{"compound": "B26C", "space_group": "#111", "method": "SCAN", "volume of the conventional unit cell (54 atoms) [Å³]": 385.6}
{"compound": "Heusler FeCo2In", "space_group": "#225", "method": "HISS", "remark": "doubtful", "volume of the conventional unit cell [Å³]": 231.8, "number of formula units Z": 4}
{"compound": "HfVW", "space_group": "#74", "method": "DFT-r2SCAN", "volume of the conventional unit cell (Z = 4) [Å³]": 205.1}
{"compound": "Ba3Tm4O9", "space_group": "R32", "method": "DFT-PBE", "volume of the conventional unit cell (hexagonal axes, 48 atoms) [Å³]": 799.7, "volume per atom [Å³]": 16.66}
{"compound": "InGaAl4Se6", "space_group": "Cm", "method": "HSE06+D3", "volume of the conventional unit cell [Å³]": 633.9, "number of formula units Z": 2}
{"compound": "Ti2NiCu", "space_group": "#11", "method": "DFT-PBE", "volume of the conventional unit cell [Å³]": 111.8, "number of atoms in the cell": 8, "volume per atom [Å³]": 13.97}
{"compound": "Zr3N2", "space_group": "#71", "method": "BEEF-vdW", "volume of the conventional unit cell (10 atoms) [Å³]": 147.8, "volume per atom [Å³]": 14.78}
{"compound": "CaNi2Ge2", "space_group": "#139", "method": "DFT-PBEsol", "volume of the conventional unit cell [Å³]": 160.7, "number of formula units Z": 2}